Formula & Space group & System & Theory & Remark & Formation enthalpy [eV] \\
\hline
Ca$_{2}$Pd$_{3}$Sb$_{2}$ & C2/m & neutral antimony monovacancy (V$_{\mathrm{Sb}}$), 28-atom cell, from the pure elements & DFT-HSE06 & doubtful: it includes the strain energy of another functional's geometry & 2.05 \\